Calculated properties

tetragonal HgZn₂BeTe₄ (space group P-42m, No. 111) by PET-OMat-S (machine-learned potential) → unit cell volume 234.8 Å³, number of atoms in the cell 8
cubic PtSiS (space group P2₁3, No. 198) by DFT (r2SCAN) → unit cell volume 196.0 Å³, number of atoms in the cell 12, volume per atom 16.33 Å³
orthorhombic Ag₃LiO₂ (space group Ibam, No. 72) by DFT (r2SCAN) → unit cell volume (Z = 4) 335.5 Å³, volume per atom 13.98 Å³
monoclinic lithium metaborate by DFT (PBEsol) → unit cell volume (16 atoms) 148.1 Å³
Fe3Al2Si3O12 (space group Ia-3d) by DFT (PBE) → volume of the unit cell (Z = 8) 1574 Å³
hexagonal Pd₃Ca₅O₁₂ (space group P-62m, No. 189) by DFT (PBEsol) → volume of the unit cell (20 atoms) 238.8 Å³, volume per atom 11.94 Å³
Al2B3P4Sb (space group R3m) by DFT (LDA) → cell volume V (hexagonal axes, Z = 3) 477.0 Å³
monoclinic Mg₂GeO₂Se₂ (space group Cm, No. 8) by DFT (PBEsol) → volume of the unit cell 559.2 Å³, number of formula units Z 4, volume per atom 19.97 Å³
Fe5Ni7 (space group C2/m) by PET-OMat-S (machine-learned potential) → conventional cell volume 268.0 Å³, number of formula units Z 2
B1 rubidium chloride by BLYP → unit cell volume 318.0 Å³, number of atoms in the cell 8
orthorhombic MoTa₂ (space group Cmcm, No. 63) by DFT (r2SCAN) → volume of the conventional unit cell (Z = 4) 205.3 Å³
orthorhombic Cu₃VO₆ (space group Cmc2₁, No. 36) by DFT (r2SCAN) → conventional cell volume (Z = 4) 499.7 Å³